DFT results

Within r²SCAN+rVV10, tetragonal MnAl2Te4 (P-42m) is found to have a ΔE_hull of 10 meV/atom, an E_coh per atom of 3.53 eV/atom, a density of 4.70 g/cc and a SOC-corrected formation energy of -0.529 eV/atom.
Within r2SCAN, monoclinic YbYGe2O7 (C2) is found to have a ΔE_hull of 36 meV/atom, an E_coh per atom of 5.80 eV/atom, a density of 5.66 g/cc and a SOC-corrected formation energy of -2.736 eV/atom.
Ba10CuRu4O20 (I4/m) was studied in r²SCAN+U, where its ΔE_hull equals 3 meV/atom and its density equals 6.63 g/cc.
tetragonal NaAcS2 (I41/amd) was studied in r²SCAN+rVV10, where its ΔE_hull equals 0.0 meV/atom, its E_coh per atom equals 4.89 eV/atom, its density equals 4.79 g/cc and its SOC-corrected formation energy equals -2.108 eV/atom.
hexagonal NaSnN (P63mc) was studied in r²SCAN+rVV10, where its ΔE_hull equals 0.0 meV/atom, its E_coh per atom equals 3.36 eV/atom, its density equals 5.01 g/cc and its SOC-corrected formation energy equals -0.224 eV/atom.
monoclinic CsV3O8 (P21/m) was studied in r2SCAN, where its ΔE_hull equals 0.0 meV/atom, its E_coh per atom equals 5.66 eV/atom and its density equals 3.89 g/cc.
Within r²SCAN+rVV10, C36H42Cr (C2) is found to have a ΔE_hull of 158 meV/atom, an E_coh per atom of 4.82 eV/atom and a density of 1.32 g/cc.
monoclinic Bi2CoO5 (C2/c) was studied in r²SCAN+U, where its ΔE_hull equals 133 meV/atom, its density equals 7.49 g/cc and its SOC-corrected formation energy equals -1.021 eV/atom.
Within r2SCAN, monoclinic CaGeSiO5 (C2/c) is found to have a ΔE_hull of 0.0 meV/atom, an E_coh per atom of 5.85 eV/atom and a density of 4.24 g/cc.
Within r²SCAN+rVV10, triclinic C10H11BrN4 (P-1) is found to have a ΔE_hull of 274 meV/atom, an E_coh per atom of 4.75 eV/atom and a density of 1.69 g/cc.
rhombohedral Fr5AgSb2 (R-3m) was studied in r²SCAN+rVV10, where its ΔE_hull equals 0.0 meV/atom, its density equals 6.48 g/cc and its SOC-corrected formation energy equals -0.495 eV/atom.
In the lab, CsSmCdSe3 (Cmcm) shows a density of 5.529 g/cm³ (orthorhombic, 153 K, calculated from X-ray cell). CsSmCdSe3 (Cmcm) was studied in r²SCAN+rVV10 (remark: 4f levels left out), where its ΔE_hull equals 0.0 meV/atom and its density equals 5.50 g/cc.